{"formula": "FeGa8Y2(101) surface", "sg": "P4/mmm, no. 123", "case": "terminated by a half-occupied layer of Ga over Ga and Y", "xc": "DFT-r2SCAN", "on-site magnetic moment μ of the outermost Fe atoms [Bohr magnetons]": 2.35}
{"formula": "Ag2BaInSn", "sg": "Imm2, no. 44", "xc": "DFT-r2SCAN", "shortest Ag–In bond length [angstrom]": 2.79, "shortest Ag–Sn bond length [angstrom]": 2.79, "shortest Ba–Sn bond length [angstrom]": 3.65}